Calculated properties

1. trigonal Cu2Ag (P-3m1, no. 164): DFT-HSE06 V/N 14.1 Å3/atom
2. trigonal Ta4MoSi3C8 (P3m1, no. 156), germanium atom occupying a carbon lattice site (Ge_C) (site 4 of 8), substituted fraction x = 1/24: DFT-PBEsol substitution energy 0.23 eV
3. monoclinic Sb4(P2Se6)3 (P21/c, no. 14), phosphorus vacancy (V_P), 4e site, x = 0.25, y = 0.65, z = 0.69, in the growth limit that most favours the defect: r²SCAN+rVV10 with HSE06 band edges formation energy in the +1 charge state with the Fermi level at the valence band maximum 0.07 eV, formation energy in the 0 charge state with the Fermi level at the valence band maximum 1.37 eV, formation energy in the -1 charge state with the Fermi level at the valence band maximum 2.23 eV
4. quaternary Heusler MnFeCoGa (F-43m, no. 216), ε_biax = +0.75% in the (001) plane: PBEsol+DMFT maximum long-time d-shell magnetic moment in the paramagnetic phase 3.028 Bohr magnetons, largest equal-time local magnetic moment of any d shell 3.308 Bohr magnetons
5. La4SbP2Se (P2/m): r²SCAN+rVV10 DOS at the Fermi level (SOC included) 0.28 per eV per atom
6. Ba3Ge5 (Cmcm): DFT-r2SCAN elastic tensor component C11 69.7 GPa, elastic tensor component C12 23.1 GPa, elastic tensor component C13 21.6 GPa, elastic tensor component C22 64.3 GPa, elastic tensor component C23 21.5 GPa, elastic tensor component C33 86.6 GPa
7. orthorhombic AsNO (I212121, no. 24), lattice parameters set to PNO values: DFT-HSE06 calculated smallest valence-to-conduction band gap at the same k-point 5.012 eV
8. triclinic Sr6YMn(BO3)6 (P-1, no. 2): r²SCAN+U net magnetic moment μ 0.12 Bohr magnetons per atom
9. tetragonal Mg5PdGa4 (P4/mmm, no. 123): DFT-r2SCAN reflectance trough wavelength 450 nm, minimum reflectance of the dip 59 %
10. rhombohedral Th8Tc3Te4S (R-3m, no. 166), neutral technetium vacancy (V_Tc), Tc-rich chemical potentials: r²SCAN+rVV10 unrelaxed defect formation energy 1.24 eV, Δμ_tot 0.0 Bohr magnetons
11. orthorhombic Ca3Mg3In8 (Immm, no. 71): DFT-r2SCAN real part of the dielectric function at 633 nm -6.3, imaginary relative permittivity (2nk) at 633 nm 33
12. monoclinic Li2Hg2IrO6 (C2/m, no. 12): DFT-r2SCAN E_above_hull 68 meV per atom, cohesive energy Ec 3.56 eV per atom, density ρ 8.37 g/cm^3, formation energy E_f calculated with spin–orbit coupling (SOC) -1.003 eV per atom